| formula | symmetry | functional | net spin moment (with spin-orbit coupling) [μB per formula unit] |
|---|---|---|---|
| La4IrIn | C2/c, monoclinic | DFT-r2SCAN | 0.59 |
| Na5Os3O12 | P31m, trigonal | DFT-r2SCAN | 0.99 |
| La6PdTe2 | P-62m, hexagonal | r²SCAN+rVV10 | 0.25 |
| Ca4GeSb | C2/c, monoclinic | DFT-r2SCAN | 0.32 |
| Ba6RuAu | R-3, rhombohedral | DFT-r2SCAN | 1.09 |
| Sr2NiIr3Ge4 | P-4m2, tetragonal | DFT-r2SCAN | 0.10 |
| La8Rh3Ir2 | C2/m | DFT-r2SCAN | 0.33 |
| Ti3PdPtIn3 | P-6, hexagonal | DFT-r2SCAN | 0.53 |
| MgV4Ir5 | P4/mmm, tetragonal | DFT-r2SCAN | 1.74 |
| Y4CBiSb | Cmcm | r²SCAN+rVV10 | 1.00 |
| Bi6MgNb3O18 | P1, triclinic | DFT-r2SCAN | 1.00 |
| Sr2Rh4SbAs3 | P-4m2 | DFT-r2SCAN | 0.60 |
| LiPa5Se8 | I-4, tetragonal | DFT-r2SCAN | 8.83 |
| Y3Rh4Sn | R-3m, rhombohedral | DFT-r2SCAN | 0.40 |
| Y6Te3Se2 | R-3m, rhombohedral | r²SCAN+rVV10 | 0.54 |
| SbP4O12 | P21 | DFT-r2SCAN | 1.00 |
| Mn3IrSi | P213, cubic | DFT-r2SCAN | 3.42 |
| BiSc6O12 | R-3, rhombohedral | DFT-r2SCAN | 1.00 |
| V8Ir | I4/mmm | DFT-r2SCAN | 0.75 |
| Y4Al3Sn | Pmm2, orthorhombic | DFT-r2SCAN | 1.25 |
| Y10Ga3Sb3 | P-62m | DFT-r2SCAN | 1.18 |
| La6AuAl2 | P-62m, hexagonal | DFT-r2SCAN | 0.42 |
| La6SbO12 | R-3, rhombohedral | DFT-r2SCAN | 0.98 |
| La2Sb | I4/mmm, tetragonal | r²SCAN+rVV10 | 0.45 |